First-principles data

Formula & Symmetry & Theory & Conventional cell volume (Z = 2) [Å³] \\
\hline
monoclinic AlB₂CoO₆ & P2/c, no. 13 & r²SCAN & 157.4 \\